When SbS₂ (C2/m, no. 12) is calculated with r²SCAN+rVV10, the molar heat capacity at constant volume at 50 K is 22.8 J/(mol K), the molar heat capacity at constant volume at 100 K is 44.4 J/(mol K), the molar heat capacity at constant volume at 200 K is 62.7 J/(mol K), the molar heat capacity at constant volume at 298 K is 68.7 J/(mol K), the molar heat capacity at constant volume at 600 K is 73.2 J/(mol K) and the molar heat capacity at constant volume at 1000 K is 74.1 J/(mol K).
We ran r²SCAN+rVV10 on Ba₂YS₃ (C2/m, no. 12) and found that its molar heat capacity at constant volume at 50 K is 47.4 J/(mol K), its molar heat capacity at constant volume at 100 K is 97.8 J/(mol K), its molar heat capacity at constant volume at 200 K is 132.6 J/(mol K), its molar heat capacity at constant volume at 298 K is 141.6 J/(mol K), its molar heat capacity at constant volume at 600 K is 147.6 J/(mol K) and its molar heat capacity at constant volume at 1000 K is 148.8 J/(mol K).
When NaFe(SeO4)2 (C2/m) is calculated with r²SCAN+U, the molar heat capacity at constant volume at 50 K is 43 J/(mol K), the molar heat capacity at constant volume at 100 K is 104 J/(mol K), the molar heat capacity at constant volume at 200 K is 180 J/(mol K), the molar heat capacity at constant volume at 298 K is 221 J/(mol K), the molar heat capacity at constant volume at 600 K is 271 J/(mol K) and the molar heat capacity at constant volume at 1000 K is 288 J/(mol K).
We ran r2SCAN on calcium hafnate (CaHfO₃) (R3̄, no. 148) and found that its molar heat capacity at constant volume at 50 K is 14.0 J/(mol K), its molar heat capacity at constant volume at 100 K is 39.5 J/(mol K), its molar heat capacity at constant volume at 200 K is 78.5 J/(mol K), its molar heat capacity at constant volume at 298 K is 98.0 J/(mol K), its molar heat capacity at constant volume at 600 K is 117.0 J/(mol K) and its molar heat capacity at constant volume at 1000 K is 121.5 J/(mol K).